Simulation summary

formula  space group  functional  remark  calculated energy band gap [eV]
HoFeTeO6  P-31c, No. 163  HSE06  4f levels left out  3.9